First-principles data

## monoclinic LaScTa2O8 (C2, monoclinic)
MACE-MPA-0+D3(BJ) (machine-learned potential) results
unit cell volume (Z = 2): 299.4 Å³
volume per atom: 12.47 Å³